Computed values

Cu6ZnSn (space group P-6m2, hexagonal); DFT-r2SCAN; energy above hull: 36 meV/atom; cohesive energy: 3.51 eV/atom; states at Fermi level: 0.31 per eV per atom; unenhanced Sommerfeld coefficient: 5.76 mJ/(mol K²); density: 9.05 g/cm³; formation energy with spin-orbit coupling: -0.001 eV/atom
RbCuScSe3 (space group Cmcm, orthorhombic); r2SCAN+rVV10; energy above hull: 16 meV/atom; cohesive energy: 4.18 eV/atom; states at Fermi level: 0.60 per eV per atom; unenhanced Sommerfeld coefficient: 8.46 mJ/(mol K²); density: 4.79 g/cm³
Ta2Mn3Si (space group P63/mmc); DFT-r2SCAN; energy above hull: 0.0 meV/atom; cohesive energy: 5.39 eV/atom; states at Fermi level: 0.74 per eV per atom; unenhanced Sommerfeld coefficient: 10.38 mJ/(mol K²); density: 11.39 g/cm³; formation energy with spin-orbit coupling: -0.354 eV/atom
ordered Sn0.5Ge0.5P (space group Ima2, orthorhombic); DFT-r2SCAN; energy above hull: 99 meV/atom; cohesive energy: 3.42 eV/atom; states at Fermi level: 0.24 per eV per atom; unenhanced Sommerfeld coefficient: 1.14 mJ/(mol K²); density: 5.21 g/cm³; formation energy with spin-orbit coupling: 0.063 eV/atom
Ta2Rh3Ir3 (space group Pmmm, orthorhombic); DFT-r2SCAN; energy above hull: 0.0 meV/atom; cohesive energy: 7.41 eV/atom; states at Fermi level: 0.36 per eV per atom; unenhanced Sommerfeld coefficient: 6.72 mJ/(mol K²); density: 17.71 g/cm³; formation energy with spin-orbit coupling: -0.708 eV/atom
Sc3ZrP3 (space group P2_13, cubic); DFT-r2SCAN; energy above hull: 57 meV/atom; cohesive energy: 5.43 eV/atom; states at Fermi level: 0.72 per eV per atom; unenhanced Sommerfeld coefficient: 11.83 mJ/(mol K²); density: 4.25 g/cm³
Mg2Zn3Ga2 (space group C2/m, monoclinic); DFT-r2SCAN; energy above hull: 84 meV/atom; cohesive energy: 1.99 eV/atom; states at Fermi level: 0.25 per eV per atom; unenhanced Sommerfeld coefficient: 4.13 mJ/(mol K²); density: 5.22 g/cm³
NiRh2Sn4 (space group R-3m, rhombohedral); DFT-r2SCAN; energy above hull: 59 meV/atom; cohesive energy: 4.41 eV/atom; states at Fermi level: 0.42 per eV per atom; unenhanced Sommerfeld coefficient: 6.93 mJ/(mol K²); density: 8.99 g/cm³; formation energy with spin-orbit coupling: -0.318 eV/atom